Calculated properties

rev-vdW-DF2 run on triclinic Sn2PtSe3S3 (space group P1, No. 1) finished: max. Γ phonon freq. (computed cell) = 306.1 cm-1, mixing energy relative to Sn2PtSe6 and Sn2PtS6 in the P-31m structure = 3.275 meV atom⁻¹
MACE-MPA-0 (machine-learned potential) run on orthorhombic Ba-Pt-Ni compound BaPtNi (space group Imma, No. 74) finished: max. Γ phonon freq. (computed cell) = 145.7 cm-1
GGA-PBEsol run on SnSi2Ge2 (space group Cm) finished: max. Γ phonon freq. (computed cell) = 394.5 cm-1, mixing energy relative to SnSi4 and SnGe4 in the C2/m structure = 12.01 meV atom⁻¹
r²SCAN run on orthorhombic strontium magnesium selenide Sr2MgSe3 (space group Immm, No. 71) finished: max. Γ phonon freq. (computed cell) = 216.9 cm-1
GGA-PBEsol run on trigonal barium aluminum gallium oxide Ba2Al3GaO8 (space group P3, No. 143) finished: max. Γ phonon freq. (computed cell) = 945.0 cm-1
DFT-LDA run on triclinic As5P3 (space group P1, No. 1) (remark: doubtful: it relaxed to a cell whose proportions differ from the given one's by over 8%) finished: max. Γ phonon freq. (computed cell) = 346.6 cm-1